crystal & symmetry & method & result \\
\hline
trigonal TiO$_{2}$ & P3$_{2}$21, no. 154 & DFT (PBEsol) & volume of the conventional unit cell 177.6 Å³; number of atoms in the cell 9 \\
tetragonal AgZn & P4/mmm, no. 123 & DFT-LDA & cell volume V (Z = 1) 29.11 Å³ \\